C6H11Cl3O2 [#4] by r2SCAN+rVV10 => electron effective mass along b 5.8 m_0, electron eff. mass (37° off the (100) normal) 22 m_0
GeVO4 [#65] by r2SCAN+U => electron effective mass along b 5.4 m_0, me*[001] 11 m_0, me*[100] 26 m_0